Simulation summary

formula; space group; method; self-consistent anisotropy field B_a at the r2SCAN level [T]; magnetic hardness parameter κ (self-consistent r2SCAN); theoretical limit of the maximum energy product (self-consistent r2SCAN) [kJ/m³]; μ_0M (r2SCAN) [T]
hexagonal Hf₂VMn₃; P6₃/mmc; r2SCAN meta-GGA; 38.4; 6.52; 41; 0.45